Simulation summary

With r²SCAN, we obtain for SrSi6 (space group Cmcm) a bulk modulus of 82 GPa.
With r²SCAN, we obtain for tetragonal intermetallic LaZrIr (space group P4/nmm) a states at the Fermi level per eV per atom of its element (La 5d) of 1.33, a states at the Fermi level per eV per atom of its element (La 4f) of 0.11, a states at the Fermi level per eV per atom of its element (Zr 4d) of 0.94 and a states at the Fermi level per eV per atom of its element (Ir 5d) of 0.34.
With r²SCAN, we obtain for rhombohedral Sc₂TeS₂ (space group R3̄m) a formation energy of -1.84 eV per atom.
With HSE06 with spin–orbit coupling, we obtain for hexagonal zinc indium sulfide Zn₂In₂S₅ (space group P6₃mc) a undoped Seebeck coefficient (600 K) of -431 μV/K and a undoped Seebeck coefficient (900 K) of -269 μV/K.
With HSE06, we obtain for monoclinic francium manganese molybdenum oxide FrMnMo₂O₈ (space group C2/m) a sizes of the largest moments within atomic spheres (Mn) of 3.32 μB.
Calculations on cadmium silicon phosphide chalcopyrite with HSE06 yield a shear modulus (Hill average) of 43.64 GPa, a Young's modulus (Hill average) of 111.6 GPa, an elastic constant C11 of 129.2 GPa, an elastic constant C12 of 59.55 GPa, an elastic constant C13 of 66.94 GPa and an elastic constant C33 of 111.6 GPa.
With r2SCAN with HSE06 band edges, we obtain for a Sn vacancy in orthorhombic ordered Sn₀.₇₅Ge₀.₂₅O₂ (space group Immm) (Wyckoff 4f, x = 0.25, y = 0.5, z = 0, most favourable chemical potentials for this defect) a formation energy with Fermi level at valence band top (charge 0) of 8.42 eV, a formation energy with Fermi level at valence band top (charge -1) of 10.27 eV and a formation energy with Fermi level at valence band top (charge -4) of 16.78 eV.
Calculations on monoclinic hafnium nickel phosphide Hf₂NiP (space group P2₁/m) with r²SCAN yield an elastic constant (C11) of 334 GPa, an elastic constant (C12) of 115 GPa, an elastic constant (C13) of 101 GPa, an elastic constant (C22) of 301 GPa, an elastic constant (C23) of 128 GPa and an elastic constant (C33) of 270 GPa.
With r²SCAN, we obtain for orthorhombic ordered Cd₀.₇₅Zn₀.₂₅O (space group Cmmm) a formation energy of -1.28 eV per atom.
With r²SCAN, we obtain for monoclinic AsP₂BrO₈ (space group C2/m) a nearest neighbours (P–O) of 1.49 Å, a nearest neighbours (As–O) of 1.80 Å and a nearest neighbours (Br–O) of 2.03 Å.
With r²SCAN, we obtain for RhPdZnIn (space group Pmmm) a reflectance (450 nm) of 49 %, a reflectance (550 nm) of 52 %, a reflectance (633 nm) of 55 % and a reflectance (650 nm) of 56 %.
With HSE06, we obtain for the (001) surface of LuAlO3 (space group Pnma) (ending in 2 O over O, from the bulk band edges) a surface ionization energy of 7.56 eV.
With HSE06, we obtain for AuPAs (space group P3m1) a lowest optical phonon at the zone centre (negative if imaginary) of 116.3 cm⁻¹.
With r2SCAN+U, we obtain for orthorhombic EuAl₂S₄ (europium thioaluminate) (space group Cccm) a mean spins with what they induce (Eu) of 6.98 μB.
Calculations on monoclinic intermetallic WCoPt₆ (space group C2/m) with r²SCAN yield a resistivity times mean free path along worst axis of 15.9 ×10⁻¹⁶ Ω m² and a spin polarisation of current of 10 %.
Calculations on La2MoO5 (space group I4/m) with r2SCAN+U yield a gap slope with pressure of -8.3 meV/GPa, a computed gap slope with log volume of 1.13 eV, a computed least direct gap slope with log volume of 1.20 eV, a log moment slope with log volume of 0.10 and a hydrostatic bulk modulus of 136 GPa.